Simulation summary

| Crystal | Space group | Functional | Result |
|---|---|---|---|
| copper selenide (CuSe2) | C2/m, #12 | r2SCAN meta-GGA | d_NN(Se–Se) 2.35 Å; closest Cu–Se contact distance 2.47 Å |
| Cu3Se2Cl2 | P2/m, #10 | r2SCAN meta-GGA | closest Cu–Cl contact distance 2.29 Å; closest Cu–Se contact distance 2.34 Å |
| RbBaYCl6 | P-31c | r²SCAN+rVV10 | closest Y–Cl contact distance 2.64 Å; closest Ba–Cl contact distance 3.07 Å; closest Rb–Cl contact distance 3.24 Å |
| C15H14O4S | P-1, #2 | r²SCAN+rVV10 | closest C–H contact distance 1.08 Å; closest C–O contact distance 1.22 Å; d_NN(C–C) 1.38 Å; closest O–S contact distance 1.45 Å |